First-principles data

Cu₄MgSc₃ (R-3m)
functional: r²SCAN
total magnetic moment: 0.00 μB per formula unit

BeCu₂SiSe₄ (I-4)
functional: GGA-PBEsol
total magnetic moment: 0.00 μB per formula unit

WVS₂Te₂ (P-6m2)
functional: HLE17
remark: another spin order may be lower
total magnetic moment: 1.15 μB per formula unit

ZnHgSiTe₄ (I-4)
functional: r²SCAN
total magnetic moment: 0.00 μB per formula unit

Al₂MgGeAs₄ (I-42m)
functional: r²SCAN+rVV10
total magnetic moment: 0.00 μB per formula unit

CoTa (P4/nmm)
functional: HSE
remark: another spin order may be lower
total magnetic moment: 1.46 μB per formula unit

Cs3Mo2N5 (I41)
functional: r²SCAN
total magnetic moment: 0.00 μB per formula unit

AuCd₂YS₄ (P-3m1)
functional: r²SCAN+rVV10
total magnetic moment: 0.00 μB per formula unit